* tetragonal In₄SbSe₃ (I4/mmm): r2SCAN+rVV10 calculated band gap 0.00 eV